Calculated properties

Formula  Space group  Theory  Result
orthorhombic BiZr₂  Cmcm  DFT-r2SCAN  colour CIELAB (L*) 75; colour CIELAB (a*) 1; colour CIELAB (b*) 0.00; colour CIELAB (C*) 1
P63/mmc Na3Sb(0001) on R-3 MgTiO3(0001)  -  r²SCAN+rVV10 with HSE06 band edges  valence offset (film less substrate) 4.04 eV; conduction offset (film less substrate) -0.338 eV